| formula | theory | work of separation W_sep [J m⁻²] | minimum atom–atom distance between film and substrate [Å] | interfacial dipole shift [eV] |
|---|---|---|---|---|
| BaSnO3 (100) (Pm-3m)/NaBr (100) (Fm-3m) | r2SCAN+rVV10 | 1.17 | 2.66 | -0.890 |
| C2/c Y2MoO6(100) on Pm-3m Rb3AuO(100) | r2SCAN+rVV10 | 1.40 | 2.22 | 1.91 |
| P4/nmm CaHBr(001) on Pnma GdGaO3(001) | r2SCAN+rVV10 | 0.382 | 3.08 | -0.583 |
| AgScSe2 (10-10) (P-3m1)/Li2O (111) (Fm-3m) | r2SCAN+rVV10 | 0.27 | 2.72 | 0.72 |